Computed values

| Formula | Space group | Functional | Result |
|---|---|---|---|
| KSrMo2O6 | F-43m | r2SCAN+U | volume of the conventional unit cell 506.4 Å³; number of formula units Z 4; volume per atom 12.66 Å³ |
| InGaS3 | Cm | MACE-MPA-0 (machine-learned potential) | volume of the conventional unit cell 253.7 Å³; number of atoms in the cell 10 |